DFT results

## Cu2ZnGeSe4 [Pc]
r²SCAN results
unit cell volume: 348.5 Å³
number of atoms in the cell: 16
volume per atom: 21.78 Å³

## rhombohedral silver bismuth selenide
PET-OMat-S (machine-learned potential) results
unit cell volume (hexagonal axes): 303.0 Å³
number of atoms in the cell: 12

## Sc5Se5S [C2/m]
r²SCAN results
unit cell volume: 469.5 Å³
number of formula units Z: 2
volume per atom: 21.34 Å³

## KAsO₂ (potassium arsenite) [Pbcm]
r2SCAN+rVV10 results
unit cell volume: 277.4 Å³
number of formula units Z: 4
volume per atom: 17.34 Å³

## BaTiSe₃ (barium titanium selenide) [P3m1]
PET-OMat-S (machine-learned potential) results
unit cell volume: 138.8 Å³
number of formula units Z: 1

## CdSnZnO₃ [P2₁/m]
r2SCAN+D3(BJ) results
unit cell volume (12 atoms): 163.4 Å³

## MgSn2O5 [C2/c]
HSE06 results
unit cell volume (32 atoms): 379.5 Å³

## La₃CO₂ [Fddd]
r²SCAN results
unit cell volume (Z = 16): 1769 Å³
volume per atom: 18.43 Å³

## c-zirconium(IV) nitride
vdW-DF2 results
unit cell volume: 339.6 Å³
number of formula units Z: 4

## TiRh₄Zn₃ [I4/mmm]
r²SCAN results
unit cell volume (16 atoms): 216.5 Å³
volume per atom: 13.53 Å³

## Ba₂CdReO₆ [Fm-3m]
PBEsol results
unit cell volume (40 atoms): 569.8 Å³

## Tl₂CaO₂ [R-3m]
r2SCAN+rVV10 results
unit cell volume (hexagonal axes, 15 atoms): 283.6 Å³
volume per atom: 18.91 Å³

## VWCN [P3m1]
PBEsol results
unit cell volume (Z = 1): 37.84 Å³

## CaSn3O4 [Cm]
vdW-DF-cx results
unit cell volume: 268.6 Å³
number of atoms in the cell: 16
volume per atom: 16.78 Å³

## Ag₂GaBS₄ [I-4]
r²SCAN results
unit cell volume (Z = 2): 300.3 Å³

## NaGeVO5 [P21/c]
r2SCAN+rVV10 results
unit cell volume (32 atoms): 373.4 Å³
volume per atom: 11.67 Å³

## Th₂CoSi₃ [Fmmm]
r²SCAN results
unit cell volume: 950.9 Å³
number of formula units Z: 8

## AlCl₃ (aluminum chloride) [R-3]
PET-OMAD-S+D3(BJ) (machine-learned potential) results
unit cell volume (hexagonal axes, 24 atoms): 506.9 Å³

## α-tellurium monoiodide [P-1]
r2SCAN+D4 results
unit cell volume (Z = 8): 639.0 Å³

## Cd₂ZnO₃ [Cc]
LDA results
unit cell volume (Z = 4): 340.8 Å³

## CoPdP [P4/nmm]
N12 results
unit cell volume (Z = 2): 72.01 Å³

## Hf₃Zr₃O₂ [C2]
PBEsol results
unit cell volume: 272.6 Å³
number of formula units Z: 2

## Au₂ZnSiTe₄ [I-42m]
PBE0 results
unit cell volume: 469.6 Å³
number of formula units Z: 2

## Zr2NbTiSi4 [Pm]
PBEsol results
unit cell volume: 128.4 Å³
number of atoms in the cell: 8

## CsYO2 [P63/mmc]
PET-OMat-S (machine-learned potential) results
unit cell volume (Z = 2): 150.6 Å³
volume per atom: 18.82 Å³

## TlLaO2 [R-3m]
r2SCAN+rVV10 results
unit cell volume (hexagonal axes, 12 atoms): 227.9 Å³

## Cs₂SeS₂ [Cmc2₁]
SOGGA11 results
remark: doubtful: it relaxed to a cell whose proportions differ from the given one's by over 8%
unit cell volume: 1049 Å³
number of formula units Z: 4

## rock-salt LaTe [Fm-3m]
r²SCAN results
unit cell volume (8 atoms): 273.9 Å³
volume per atom: 34.24 Å³

## YNiC2 [Amm2]
r²SCAN results
unit cell volume: 96.88 Å³
number of atoms in the cell: 8

## InAl₃AsSb₃ [Amm2]
rev-vdW-DF2 results
unit cell volume (16 atoms): 478.6 Å³

## Sr₄BaZn [P4/mmm]
r²SCAN results
unit cell volume (Z = 1): 288.7 Å³

## Ba2STe [R3m]
PET-MAD-S 1.6 (machine-learned potential) results
unit cell volume (hexagonal axes): 454.9 Å³
number of atoms in the cell: 12
volume per atom: 37.91 Å³